Calculated properties

## NaPbI$_{3}$ (Pm$\bar{3}$m)
r2SCAN meta-GGA results
unit cell volume: 252.0 Å³
number of atoms in the cell: 5

## Ni2SbTe (P-6m2)
DFT (PBEsol) results
conventional cell volume: 69.16 Å³
number of formula units Z: 1
volume per atom: 17.29 Å³

## Zr$_{3}$Be$_{5}$Si (P$\bar{6}$m2)
r2SCAN meta-GGA results
unit cell volume (Z = 1): 125.0 Å³

## BaCu2Sb4 (I4/mmm)
r2SCAN meta-GGA results
volume of the conventional unit cell: 413.8 Å³
number of atoms in the cell: 14
volume per atom: 29.56 Å³

## Y4Si3S12 (R3c)
r2SCAN meta-GGA results
volume of the conventional unit cell (hexagonal axes): 2403 Å³
number of atoms in the cell: 114
volume per atom: 21.08 Å³

## Ag$_{8}$Ge (I4/mmm)
r2SCAN+rVV10+SOC results
unit cell volume: 305.0 Å³
number of atoms in the cell: 18
volume per atom: 16.95 Å³

## Zr$_{3}$V$_{2}$Zn (P4/mmm)
r2SCAN meta-GGA results
remark: not the ground state; doubtful
unit-cell volume (6 atoms): 109.6 Å³

## Ti2NbCN2 (I4mm)
DFT (PBEsol) results
unit-cell volume: 119.3 Å³
number of atoms in the cell: 12
volume per atom: 9.940 Å³

## LaIr3B2 (P6/mmm)
r2SCAN meta-GGA results
volume of the conventional unit cell (Z = 1): 83.28 Å³

## C$_{12}$H$_{16}$CdN$_{2}$S$_{8}$ (C2/m)
rVV10 results
volume of the conventional unit cell: 1066 Å³
number of atoms in the cell: 78

## rutile HfO2 (P42/mnm)
PET-OMat-S (machine-learned potential) results
cell volume: 76.18 Å³
number of formula units Z: 2
volume per atom: 12.70 Å³

## CuAgMnSiS$_{4}$ (I$\bar{4}$)
DFT (PBEsol) results
conventional cell volume (Z = 2): 305.0 Å³
volume per atom: 19.06 Å³